First-principles data

## orthorhombic ordered CdGeAs₀.₅P₁.₅ (P222₁)
G0W0 from r2SCAN, with spin-orbit coupling where it matters, at 300 K results
hole DOS effective mass (G0W0): 0.30 mₑ